InGaAlN₃ in Cc, #9 / PBE / unit cell volume (Z = 4) 302.7 Å³
Ga4AsSb3 in I-42m / PET-OMAD-S (machine-learned potential) / unit cell volume (16 atoms) 431.0 Å³